When Rb3HgZn2F9 in P-3m1 is calculated with r2SCAN meta-GGA, the Rb 4p PDOS per atom integrated over occupied states is 6.0, the Rb 4p-band center vs. VBM (occupied states) is -8.19 eV, the Hg 5d PDOS per atom integrated over occupied states is 9.9, the Hg 5d-band center vs. VBM (occupied states) is -4.29 eV, the Zn 3d PDOS per atom integrated over occupied states is 10 and the Zn 3d-band center vs. VBM (occupied states) is -3.45 eV.
We ran r2SCAN meta-GGA on FeCuGe in P4/nmm, No. 129 and found that its Fe 3d PDOS per atom integrated over occupied states is 6.8, its occupied Fe 3d band center relative to the Fermi level is -2.73 eV, its Cu 3d PDOS per atom integrated over occupied states is 9.7, its occupied Cu 3d band center relative to the Fermi level is -3.39 eV, its Ge 4s PDOS per atom integrated over occupied states is 1.6 and its occupied Ge 4s band center relative to the Fermi level is -8.89 eV.
We ran r2SCAN meta-GGA on K₃Zn₂HF₆ in I4/mmm, No. 139 and found that its F 2p PDOS per atom integrated over occupied states is 5.8 and its F 2p-band center vs. VBM (occupied states) is -3.33 eV.
We ran r2SCAN meta-GGA on CuAu₃Zn₂ in Cmmm, No. 65 and found that its Cu 3d PDOS per atom integrated over occupied states is 9.8, its occupied Cu 3d band center relative to the Fermi level is -2.56 eV, its Au 5d PDOS per atom integrated over occupied states is 9.8, its occupied Au 5d band center relative to the Fermi level is -5.03 eV, its Zn 3d PDOS per atom integrated over occupied states is 10 and its occupied Zn 3d band center relative to the Fermi level is -7.87 eV.
We ran r2SCAN+rVV10 on C2H12FeN10O6 in P-1 and found that its Fe 3d PDOS per atom integrated over occupied states is 5.9, its occupied Fe 3d band center relative to the Fermi level is -4.57 eV, its C 2p PDOS per atom integrated over occupied states is 1.6, its occupied C 2p band center relative to the Fermi level is -6.23 eV, its O 2p PDOS per atom integrated over occupied states is 5.0 and its occupied O 2p band center relative to the Fermi level is -6.03 eV.
When Sc₂Au₄ZnIn in R3̄m, No. 166 is calculated with r2SCAN meta-GGA, the Sc 3d PDOS per atom integrated over occupied states is 2.0, the occupied Sc 3d band center relative to the Fermi level is -2.60 eV, the Au 5d PDOS per atom integrated over occupied states is 9.6, the occupied Au 5d band center relative to the Fermi level is -5.06 eV, the Zn 3d PDOS per atom integrated over occupied states is 10 and the occupied Zn 3d band center relative to the Fermi level is -7.57 eV.
When SrCa₂Fe₆As₆ in C2/m, No. 12 is calculated with r2SCAN meta-GGA, the Fe 3d PDOS per atom integrated over occupied states is 6.7, the occupied Fe 3d band center relative to the Fermi level is -3.01 eV, the As 4s PDOS per atom integrated over occupied states is 1.7, the occupied As 4s band center relative to the Fermi level is -11.66 eV, the As 4p PDOS per atom integrated over occupied states is 4.3 and the occupied As 4p band center relative to the Fermi level is -3.66 eV.
When Cs₂NaGdI₆ in Fm3̄m, No. 225 is calculated with r2SCAN+rVV10, the Cs 5p PDOS per atom integrated over occupied states is 6.0, the Cs 5p-band center vs. VBM (occupied states) is -7.52 eV, the Gd 5d PDOS per atom integrated over occupied states is 1.9, the Gd 4f PDOS per atom integrated over occupied states is 7.1, the Gd 4f-band center vs. VBM (occupied states) is -4.43 eV and the I 5p PDOS per atom integrated over occupied states is 5.5.